{"formula": "Sc2NiGa", "sg": "#123", "xc": "r2SCAN meta-GGA", "remark": "metallic, and in good metals electrons carry most of the heat", "bulk over shear modulus": 2.18, "longitudinal sound speed [km/s]": 5.50, "transverse sound speed [km/s]": 2.93, "mean sound speed [km/s]": 3.28, "Debye temperature [K]": 378, "minimum lattice thermal conductivity [W/(m K)]": 0.95}